Crystal  Space group  System  Functional  Remark  Result  expt.
Mg4CuSi  I422  -  HSE06 hybrid DFT  -  lowest optical phonon frequency at Γ (imaginary shown as negative) 127.4 cm⁻¹  -
orthorhombic FeP2(101)/cubic InP(110) interface, coincidence cell 2  -  -  r²SCAN+rVV10  -  W_sep 1.50 J m-2; closest atomic contact across the interface 2.16 Å; dipole potential step across the interface 0.174 eV  -
Rb2Si2S5  C2/c  -  r²SCAN+rVV10  -  mean net atomic charge of Rb from Bader analysis 0.84 e; mean net atomic charge of Si from Bader analysis 2.69 e; mean net atomic charge of S from Bader analysis -1.41 e  -
LuNiAl  P-62m  -  r2SCAN meta-GGA  -  electrical resistivity at 300 K 27 μΩ cm  -
CsRbTeF6  P3  -  r2SCAN meta-GGA  -  average electron effective mass 4.30 m_e  -
HfNiGa2  I4mm  -  r2SCAN meta-GGA  -  resistivity–mean free path product along the worst axis 43.9 ×10⁻¹⁶ Ω m²  -
Fm-3m YP(100) on Pm-3n Nb3Sn(100)  -  -  r²SCAN+rVV10  -  W_sep 1.89 J m-2; closest atomic contact across the interface 2.41 Å; contact potential difference Φ(YP) − Φ(Nb3Sn) 0.37 eV  -
Bi2SbTe3  P-3m1  -  r²SCAN+rVV10  -  K0 32 GPa  -
tungsten oxytetrabromide  I4  at a temperature of 600 K  r²SCAN+rVV10  -  cubic anharmonicity of the forces at classical thermal amplitudes as a percentage of the harmonic term 23; four-phonon share of heat-carrying phonon scattering in per cent 33; tunnelling contribution as a percentage of thermal conductivity 7  -
Ta2Co3P  P63/mmc  -  r2SCAN meta-GGA  -  optical reflectivity R at 450 nm 51 %; optical reflectivity R at 550 nm 51 %; optical reflectivity R at 633 nm 59 %; optical reflectivity R at 650 nm 60 %  -
Ag2MgGeO4  Pc  -  r2SCAN meta-GGA  -  crystal density 5.67 g/cm^3; energy relative to the most stable decomposition products 39 meV/atom; atomisation energy per atom 4.32 eV per atom  -
CuPSe4  C2/c  -  HSE06 hybrid DFT  -  high-frequency dielectric constant 7.87; n 2.81; optical birefringence 1.107; reflectivity below the band gap 0.225; high-frequency polarizability α∞ 26.9 Å³ per formula unit  -
Nd7Pt3  P6_3mc  -  r2SCAN meta-GGA  -  K0 56 GPa  -
Ni2Pt7Zn7Ga2  Cmmm  (331)-oriented surface, non-spin-polarized  r2SCAN meta-GGA  -  workfunction 5.0 eV  -
LaRhC2  P4_1  -  r2SCAN meta-GGA  -  cell volume per atom 15 Å3/atom  -
tantalum diantimonide  C2/m  -  r²SCAN+SOC  The undoped crystal's own electrons and holes change the coefficient by 10 μV/K or more up to 10²⁰ per cm³ at 300 K, up to 10²¹ at 600 K and up to 10²¹ at 900 K, and the second set's often at heavier doping and lower temperature too. Those values, of which some even have their sign reversed, hang on the overlap, and on giving electrons and holes the same relaxation time. HSE06 gives these bands no gap  intrinsic thermopower along the most conductive direction at 300 K -11 uV/K; intrinsic thermopower along the most conductive direction at 600 K -25 uV/K; intrinsic thermopower along the most conductive direction at 900 K -35 uV/K; undoped Seebeck coefficient along the second-best conducting direction at 300 K -11 uV/K; undoped Seebeck coefficient along the second-best conducting direction at 600 K -18 uV/K; undoped Seebeck coefficient along the second-best conducting direction at 900 K -21 uV/K  -
La2AgF8  C2/m  -  r²SCAN shifted to the HSE06 gap  -  lowest photon energy with direct absorption coefficient α_dir ≥ 1 μm⁻¹ 3.18 eV; calculated absorption onset relative to the band gap 0.13 eV; lowest photon energy with direct absorption coefficient α_dir ≥ 10 μm⁻¹ 3.18 eV; direct-transition absorption coefficient α(589 nm) 0.00 per μm; ideal solar cell efficiency for a 0.5 μm thick absorber with direct absorption only 0.4 %  -
Sr2ScPt4Al3  P-4m2  -  r2SCAN meta-GGA  -  hyperbolic window width 0.00 eV; ⟨ε2^inter⟩ (800–2500 nm) 35  -
USeO5  P21/m  -  BEEF-vdW  doubtful: it includes the strain energy of another functional's geometry  formation energy per atom -2.1 eV per atom  formation enthalpy -1522 kJ/mol (298.15 K)
orthorhombic lanthanum scandate  -  (001)-oriented surface, terminated by 2 O, with O beneath, from the bulk band edges  HSE06 hybrid DFT  -  surface ionization potential (IP) 6.5 eV  -
Ga5As3Se3  Pmm2  Se_Ga, Wyck. 2h, x/a = 0.5, y/b = 0.17, z/c = 0.5  DD-RSH-CAM  further charges may be stable  (3+/+) charge transition level above the VBM 0.20 eV; (3+/+) charge transition level below the CBM 1.49 eV; (+/0) charge transition level above the VBM 0.61 eV; (+/0) charge transition level below the CBM 1.08 eV; (0/-) charge transition level above the VBM 0.74 eV; (0/-) charge transition level below the CBM 0.96 eV  -
Ba2NpSbS6  P4/mmm  -  r²SCAN+rVV10  -  formation energy per atom -1.6 eV per atom  -
Ba3Sr3ZrO8  C2/m  -  rigid-ion Morse (force field)  -  K0 62 GPa  -
silicon sesquioxide  R-3c  -  r2SCAN meta-GGA  -  cell volume per atom 15 Å3/atom  -